Simulation summary

crystal & symmetry & functional & result \\
\hline
InSiS₃ & P3̄1m & rVV10 & unit-cell volume (Z = 2) 224.4 Å³ \\
ZrI₂ & P3̄m1 & r2SCAN+D3 & unit-cell volume (Z = 1) 93.48 Å³; volume per atom 31.16 Å³ \\
Hf₂WCr₂Mo & C2/m & OFR2 & unit-cell volume 192.8 Å³; number of formula units Z 2; volume per atom 16.06 Å³ \\
MgCd₅O₆ & P31m & PBEsol & unit-cell volume 183.5 Å³; number of formula units Z 1 \\